r²SCAN run on La-Ru-Pt compound La2RuPt (space group #123) finished: 5d orbital population per Pt atom (occupied states) = 9.0, occupied Pt 5d band center relative to the Fermi level = -3.11 eV
r²SCAN run on Sc-Ga-Al compound ScGaAl (space group #194) finished: 3p orbital population per Al atom (occupied states) = 2.2, occupied Al 3p band center relative to the Fermi level = -3.67 eV
r²SCAN run on O9 Se2 V2 (space group #14) finished: 3d orbital population per V atom (occupied states) = 2.9, occupied V 3d band center relative to the valence band maximum = -3.27 eV, 4p orbital population per Se atom (occupied states) = 2.0, occupied Se 4p band center relative to the valence band maximum = -4.69 eV, 2p orbital population per O atom (occupied states) = 4.7, occupied O 2p band center relative to the valence band maximum = -2.57 eV
r²SCAN run on MgAl6O10 (magnesium aluminum oxide) (space group #8) finished: 3p orbital population per Al atom (occupied states) = 0.7, occupied Al 3p band center relative to the valence band maximum = -4.52 eV, 2p orbital population per O atom (occupied states) = 5.2, occupied O 2p band center relative to the valence band maximum = -3.44 eV
r²SCAN run on RuPtP (ruthenium platinum phosphide) (space group #62) finished: 4d orbital population per Ru atom (occupied states) = 7.3, occupied Ru 4d band center relative to the Fermi level = -2.93 eV, 5d orbital population per Pt atom (occupied states) = 8.8, occupied Pt 5d band center relative to the Fermi level = -4.17 eV, 3p orbital population per P atom (occupied states) = 3.3, occupied P 3p band center relative to the Fermi level = -6.21 eV
r²SCAN run on Cu2HfTe2S (space group C2/m) finished: 3d orbital population per Cu atom (occupied states) = 9.8, occupied Cu 3d band center relative to the valence band maximum = -3.02 eV, 5d orbital population per Hf atom (occupied states) = 2.9, 5s orbital population per Te atom (occupied states) = 1.8, occupied Te 5s band center relative to the valence band maximum = -11.84 eV, 5p orbital population per Te atom (occupied states) = 4.5
r²SCAN run on YCoRh2B (yttrium cobalt rhodium boride) (space group #123) finished: 4d orbital population per Y atom (occupied states) = 2.0, occupied Y 4d band center relative to the Fermi level = -2.90 eV, 3d orbital population per Co atom (occupied states) = 7.8, occupied Co 3d band center relative to the Fermi level = -2.06 eV, 4d orbital population per Rh atom (occupied states) = 8.3, occupied Rh 4d band center relative to the Fermi level = -2.97 eV
r²SCAN run on MgV2O6 (magnesium vanadium oxide) (space group #38) finished: 3d orbital population per V atom (occupied states) = 2.9, occupied V 3d band center relative to the valence band maximum = -3.26 eV, 2p orbital population per O atom (occupied states) = 4.8, occupied O 2p band center relative to the valence band maximum = -2.19 eV
r²SCAN run on Ni6Ge2As (space group P-62m) finished: 3d orbital population per Ni atom (occupied states) = 8.9, occupied Ni 3d band center relative to the Fermi level = -2.37 eV, 4s orbital population per Ge atom (occupied states) = 1.5, occupied Ge 4s band center relative to the Fermi level = -10.11 eV, 4p orbital population per Ge atom (occupied states) = 3.1, occupied Ge 4p band center relative to the Fermi level = -4.69 eV
r²SCAN run on La-Ni-Ru compound La2NiRu2 (space group #71) finished: 5d orbital population per La atom (occupied states) = 2.2, occupied La 5d band center relative to the Fermi level = -2.23 eV, 4f orbital population per La atom (occupied states) = 0.2, occupied La 4f band center relative to the Fermi level = -1.69 eV, 3d orbital population per Ni atom (occupied states) = 8.8, occupied Ni 3d band center relative to the Fermi level = -1.73 eV
r2SCAN+U run on Fe2 O12 P3 Sn1 (space group #167) finished: 3p orbital population per P atom (occupied states) = 1.0, occupied P 3p band center relative to the valence band maximum = -6.88 eV, 2p orbital population per O atom (occupied states) = 5.1, occupied O 2p band center relative to the valence band maximum = -4.73 eV
r²SCAN run on Ra3Co2H12 (radium cobalt hydride) (space group #164) finished: 3d orbital population per Co atom (occupied states) = 8.0, occupied Co 3d band center relative to the valence band maximum = -0.65 eV, 1s orbital population per H atom (occupied states) = 1.4, occupied H 1s band center relative to the valence band maximum = -2.51 eV
r²SCAN run on SrMgAu2Al2 (space group P-3m1) finished: 5d orbital population per Au atom (occupied states) = 9.7, occupied Au 5d band center relative to the Fermi level = -5.41 eV, 3p orbital population per Al atom (occupied states) = 2.8, occupied Al 3p band center relative to the Fermi level = -2.87 eV
r²SCAN run on Co-Au-Al compound CoAuAl2 (space group #123) finished: 3d orbital population per Co atom (occupied states) = 8.0, occupied Co 3d band center relative to the Fermi level = -2.42 eV, 5d orbital population per Au atom (occupied states) = 9.6, occupied Au 5d band center relative to the Fermi level = -6.23 eV, 3p orbital population per Al atom (occupied states) = 2.4, occupied Al 3p band center relative to the Fermi level = -4.89 eV
r²SCAN run on La1 Na2 S4 Sb1 (space group #74) finished: 5d orbital population per La atom (occupied states) = 1.8, 4f orbital population per La atom (occupied states) = 0.2, occupied La 4f band center relative to the valence band maximum = -1.56 eV, 5s orbital population per Sb atom (occupied states) = 1.9, occupied Sb 5s band center relative to the valence band maximum = -7.74 eV, 5p orbital population per Sb atom (occupied states) = 2.2
r²SCAN run on RhRuS4 (rhodium ruthenium sulfide) (space group #14) finished: 4d orbital population per Rh atom (occupied states) = 8.0, occupied Rh 4d band center relative to the Fermi level = -3.78 eV, 4d orbital population per Ru atom (occupied states) = 7.1, occupied Ru 4d band center relative to the Fermi level = -3.51 eV, 3p orbital population per S atom (occupied states) = 4.2, occupied S 3p band center relative to the Fermi level = -5.94 eV
r2SCAN+U run on AgNiPtO4 (silver nickel platinum oxide) (space group #74) finished: 2p orbital population per O atom (occupied states) = 4.9, occupied O 2p band center relative to the Fermi level = -4.18 eV
r2SCAN+rVV10 run on C11H8CdClN3S (space group #2) finished: 1s orbital population per H atom (occupied states) = 0.7, occupied H 1s band center relative to the valence band maximum = -6.07 eV, 3p orbital population per S atom (occupied states) = 4.3, occupied S 3p band center relative to the valence band maximum = -1.86 eV, 3p orbital population per Cl atom (occupied states) = 5.7, occupied Cl 3p band center relative to the valence band maximum = -1.54 eV
r²SCAN run on Sr-Hf-Ta-Ir compound SrHfTaIr2 (space group #119) finished: 5d orbital population per Hf atom (occupied states) = 3.1, occupied Hf 5d band center relative to the Fermi level = -2.66 eV, 5d orbital population per Ta atom (occupied states) = 4.0, occupied Ta 5d band center relative to the Fermi level = -2.51 eV, 5d orbital population per Ir atom (occupied states) = 8.0, occupied Ir 5d band center relative to the Fermi level = -3.29 eV
r²SCAN run on Na2CeNpN4 (sodium cerium neptunium nitride) (space group #10) finished: 5d orbital population per Ce atom (occupied states) = 1.7, occupied Ce 5d band center relative to the valence band maximum = -2.62 eV, 4f orbital population per Ce atom (occupied states) = 1.0, occupied Ce 4f band center relative to the valence band maximum = -1.22 eV, 6d orbital population per Np atom (occupied states) = 1.9, occupied Np 6d band center relative to the valence band maximum = -2.84 eV
r²SCAN run on Al1 O24 P6 Ta3 (space group #146) finished: 3p orbital population per Al atom (occupied states) = 0.8, occupied Al 3p band center relative to the valence band maximum = -5.39 eV, 5d orbital population per Ta atom (occupied states) = 2.3, occupied Ta 5d band center relative to the valence band maximum = -4.82 eV, 3p orbital population per P atom (occupied states) = 1.0, occupied P 3p band center relative to the valence band maximum = -5.37 eV
r2SCAN+U run on InCrF6 (indium chromium fluoride) (space group #148) finished: 5s orbital population per In atom (occupied states) = 0.4, occupied In 5s band center relative to the valence band maximum = -6.46 eV, 5p orbital population per In atom (occupied states) = 0.5, occupied In 5p band center relative to the valence band maximum = -4.68 eV, 3d orbital population per Cr atom (occupied states) = 3.8, occupied Cr 3d band center relative to the valence band maximum = -1.97 eV
r2SCAN+U run on Cs2NpCl4F2 (space group I4/mmm) finished: 3p orbital population per Cl atom (occupied states) = 5.5, occupied Cl 3p band center relative to the valence band maximum = -1.74 eV, 2p orbital population per F atom (occupied states) = 5.4, occupied F 2p band center relative to the valence band maximum = -3.67 eV
r²SCAN run on Ta-Nb-Pt compound Ta4Nb3Pt (space group #123) finished: 5d orbital population per Ta atom (occupied states) = 3.9, occupied Ta 5d band center relative to the Fermi level = -2.02 eV, 4d orbital population per Nb atom (occupied states) = 4.4, occupied Nb 4d band center relative to the Fermi level = -1.87 eV, 5d orbital population per Pt atom (occupied states) = 8.8, occupied Pt 5d band center relative to the Fermi level = -4.36 eV